Q: What does PBEsol give for hexagonal lanthanum fluoride selenide (P6_3/mmc, #194) (remark: without LO-TO splitting)?
A: The highest optical phonon frequency at Γ is 307 cm^-1.

Q: What does r2SCAN with spin–orbit coupling give for positive charge carriers (holes) in tetragonal rubidium perrhenate (I4_1/a, #88) (remark: The holes are so heavy that they may hop rather than move in bands, which the calculation assumes)?
A: The peak τ-scaled power factor σS²/τ at 300 K is 10 ×10¹⁰ W/(m K² s), the peak τ-scaled power factor σS²/τ at 600 K is 10 ×10¹⁰ W/(m K² s) and the peak τ-scaled power factor σS²/τ at 900 K is 9.5 ×10¹⁰ W/(m K² s).

Q: What does r2SCAN with HSE06 band edges give for Ta on Ti's site in BaTiF6 (R-3m) (remark: further charges may be stable; Its formation energy is below zero at every Fermi level, so either the crystal takes up this defect in bulk, or a competing phase that would limit it isn't listed)?
A: The ZPL (h⁺ capture at q = 0) is 5.16 eV, the relaxation energy for hole capture in charge state 0 is 1.34 eV, the mean energy of the phonons coupled to hole capture by a centre of charge 0 is 57 meV, the S (Huang–Rhys, lower bound) for h⁺ capture at q = 0 is 23.4, the classical hole capture barrier from the configuration coordinate diagram (initial charge 0) is 2.71 eV and the peak photon energy emitted if hole capture by the 0 charge state is radiative is 3.82 eV.

Q: What does HSE06+BSE give for orthorhombic Br4CdNa2 (Cmmm, #65) (ε_[001] = -0.75%, uniaxial)?
A: The Eb (lowest direct exciton) is 0.804 eV, the spectral reflectance at 589 nm is 10.91 % and the refractive index at 589 nm is 1.986.

Q: What does r2SCAN+U give for triclinic CoMn2O9Sr4 (P1, #1)?
A: The net magnetization is 0.06 μB/atom.

Task: estimate the r2SCAN+U result for orthorhombic CuF8Ni2Sr (Cmmm, #65).
Answer: theoretical electronic band gap 2.86 eV

Q: What does r2SCAN give for rhombohedral Ag6AuBa12 (R-3, #148)?
A: The energy above the hull (EAH) is 65 meV/atom, the cohesive energy per atom is 2.57 eV/atom, the crystallographic density Dx is 4.64 g/cm³ and the E_form (SOC) is -0.196 eV/atom.

Q: What does r2SCAN give for tetragonal FeGa2Ni9 (P4/mmm, #123)?
A: The crystallographic density Dx is 9.10 g/cm³, the E_compound − E_competing phases is -1 meV/atom, the cohesive energy per atom is 4.58 eV/atom and the DOS at EF is 0.46 per eV per atom.